DFT results

compound & system & method & remark & transition level above valence band (+1/0) [eV] \\
\hline
alpha-quartz silica & C_Si–Hf_Si complex & PBE0 & C_Si–Hf_Si can rearrange into a lower defect & 1.44 \\